{"formula": "Zr2Hf3", "sg": "R-3m, #166", "xc": "PBEsol", "conventional cell volume (hexagonal axes) [Å³]": 322.2, "number of formula units Z": 3}
{"formula": "WB2", "sg": "Pmmn", "xc": "r2SCAN", "conventional cell volume (6 atoms) [Å³]": 57.12, "volume per atom [Å³]": 9.520}
{"formula": "Mg2Al2O5", "sg": "P6_3/mmc, #194", "xc": "MACE-MPA-0 (machine-learned potential)", "conventional cell volume (Z = 2) [Å³]": 189.4}
{"formula": "ordered BaSe1.5S0.5", "sg": "Fmm2, #42", "xc": "r2SCAN+rVV10", "conventional cell volume [Å³]": 724.1, "number of atoms in the cell": 24}
{"formula": "Nb2CoPt9", "sg": "P4/mmm, #123", "xc": "r2SCAN", "conventional cell volume (12 atoms) [Å³]": 183.7}
{"formula": "Sc3Te2Se", "sg": "P-3m1, #164", "xc": "LDA", "conventional cell volume [Å³]": 133.3, "number of formula units Z": 1}
{"formula": "BiTaTe2Se2", "sg": "P3m1, #156", "xc": "PBE+D3(BJ)", "conventional cell volume (Z = 1) [Å³]": 156.3, "volume per atom [Å³]": 26.05}
{"formula": "Sn2SiGe3", "sg": "Imm2, #44", "xc": "PET-OMAD-S (machine-learned potential)", "conventional cell volume (Z = 2) [Å³]": 312.1, "volume per atom [Å³]": 26.01}